Calculated properties

The Mn_Ga–Ca_Ga complex in wurtzite GaN was studied in DFT-HSE06, where its Eb for p-type limit, EF = Ev (isolated defects minus complex) equals 0.75 eV, its Eb for EF = Ev + Eg/2 (isolated defects minus complex) equals 0.37 eV, its Eb for n-type limit, EF = Ec (isolated defects minus complex) equals -0.46 eV and its Eb for neutral defects (isolated defects minus complex) equals 1.23 eV.
CrNaGe₂Cl₈ (P1̄) was studied in r²SCAN+U+rVV10 shifted to the HSE06 gap, where its n∞ equals 2.01, its clamped-ion dielectric permittivity ε(∞) equals 4.03, its RI at 589 nm equals 2.10, its long-wavelength refractive-index anisotropy equals 0.126, its birefringence value (Δn) at λ = 589 nm equals 0.185 and its reciprocal dispersive power equals 12.
Cu₈PbSi₃S₁₂ (P1) was studied in B3LYP, where its mean atomic volume equals 20.1 A^3/atom.
Within r²SCAN shifted to the HSE06 gap, AmPO₄ (P2₁/c) is found to have an index of refraction along b at a wavelength of 589 nm of 1.84, a refractive index (589 nm, 60° from c) of 1.86 and a real part of the refractive index at 589 nm with the electric field 24° off the a axis of 1.89.
Fr₅O₆At (C2/m) was studied in DFT-HSE06, where its calculated minimum direct band gap equals 2.28 eV, its calculated Eg^SOC equals 2.29 eV and its calculated smallest same-k valence-to-conduction gap with SOC equals 2.29 eV.
Within DFT (LDA), CdCa₃O₄ (Pmmm) is found to have a median ħω of optical transitions of 7.636 eV.
InAg₂MgBa (I4̄m2) was studied in DFT-PBEsol, where its heat of formation equals -0.28 eV per atom.
Within r²SCAN+U, CaFeF5 (C2/c) is found to have a modulus of elasticity in shear of 33 GPa and a Young's modulus of 88 GPa.